Simulation summary

Q: What does DFT-PBEsol give for hexagonal HfNbN₂ (P6̄m2)?
A: The minimum optical phonon frequency ω_min at the Γ point (imaginary modes negative) is 141.4 1/cm, the ab-plane electron-phonon resistivity at 300 K is 32.92 uOhm cm, the c-axis ρ_e-ph at 300 K is 15.49 uOhm cm, the electron-phonon coupling constant λ is 0.442 and the mean free path of electrons at 300 K is 6.092 nm.

Q: What does EAM (force field) give for cubic TiNi₂Pt (Fm3̄m)?
A: The minimum optical phonon frequency ω_min at the Γ point (imaginary modes negative) is 155.4 1/cm.

Q: What does DFT-PBEsol give for CsAu (Pm-3m) (-2.4% uniaxial strain along [001])?
A: The minimum optical phonon frequency ω_min at the Γ point (imaginary modes negative) is 60.17 1/cm.

Q: What does DFT-PBEsol give for rutile OsO₂ (ε_biax = +3% in the (001) plane, all other strains zero)?
A: The minimum optical phonon frequency ω_min at the Γ point (imaginary modes negative) is 150.6 1/cm.

Q: What does GFN1-xTB (tight binding) give for GeSi7 (Pm) (+4.5% shear strain between [010] and [100])?
A: The minimum optical phonon frequency ω_min at the Γ point (imaginary modes negative) is 73.80 1/cm.

Task: estimate the DFT-PBEsol result for monoclinic Zn₄S₃Se (Pm).
Answer: minimum optical phonon frequency ω_min at the Γ point (imaginary modes negative) 56.30 1/cm, orientationally averaged electronic relative permittivity ε_r,∞ 6.303 and isotropically averaged refractive index n(λ → ∞) 2.510

Task: estimate the DFT-PBEsol result for tetragonal SnSiO₄ (I4̄) (uniaxially strained by -3.6% along [001]).
Answer: minimum optical phonon frequency ω_min at the Γ point (imaginary modes negative) 122.6 1/cm

As measured, ZnS (cubic, F-43m) has a thermal conductivity of 27 W/(m K) (single crystal, undoped). As measured, unstrained ZnS (sphalerite, F-43m) has a thermal conductivity of 26.6 W/(m K) (single crystal, 273 K). As measured, unstrained ZnS (wurtzite, P63mc) has a thermal conductivity of 27 W/(m K) (in the basal plane).
Q: What does DFT-PBEsol give for wurtzite ZnS (ε_biax = -0.75% in the (0001) plane)?
A: The minimum optical phonon frequency ω_min at the Γ point (imaginary modes negative) is 68.40 1/cm, the mean κ_lat (T = 300 K) is 43.67 W/(m K), the 300 K lattice thermal conductivity (LTC) transverse to the c axis is 43.15 W/(m K), the κ_L along the c axis at 300 K is 44.71 W/(m K) and the isotopically pure lattice thermal conductivity κ_pure at 300 K, averaged over x, y and z is 50.22 W/(m K).